Mo3Si4 in I4/mmm was studied in r²SCAN, where its energy above the hull (EAH) equals 34 meV atom⁻¹, its energy of cohesion equals 5.49 eV atom⁻¹, its total density of states (TDOS) at E_F equals 0.24 per eV per atom, its Sommerfeld constant without mass enhancement equals 3.92 mJ/(mol K²) and its D_calc equals 6.94 g/cm3.